Computed values

| Crystal | Symmetry | Method | K<sub>0</sub> [GPa] |
|---|---|---|---|
| orthorhombic In<sub>2</sub>N<sub>4</sub>Sr<sub>5</sub> | Cmce, orthorhombic | r2SCAN | 58 |
| hexagonal Ag<sub>2</sub>LaMg<sub>3</sub> | P6/mmm, hexagonal | r2SCAN | 54 |